Simulation summary

Task: estimate the BEEF-vdW result for K3BiO3 (I-43m).
Answer: conventional cell volume (56 atoms) 1316 Å³ and volume per atom 23.50 Å³

Task: estimate the optB88-vdW result for AsI3 (R-3) (remark: it relaxed far from the starting structure).
Answer: volume of the conventional unit cell (hexagonal axes) 904.8 Å³ and number of formula units Z 6